DFT results

formula & symmetry & system & method & remark & result \\
\hline
LiY$_3$S$_4$ & No. 221 & - & DFT (r2SCAN) & - & shortest Li–S distance 2.74 Å; shortest Y–S distance 2.74 Å \\
Ca$_4$P$_2$IBr & No. 10 & - & DFT (r2SCAN) & - & mean distance d$_{avg}$ of the 6 nearest atoms from the Ca site 3.072 Å \\
Pu$_2$TcAu & No. 123 & - & DFT (r2SCAN) & - & volume per atom 21 Å³ per atom \\
Rb$_2$Ag$_4$S$_3$ & No. 12 & S$_{i}$, in the growth that favours it most & r2SCAN with HSE06 band edges & further charges may be stable & defect formation enthalpy with the Fermi energy at midgap 0.92 eV \\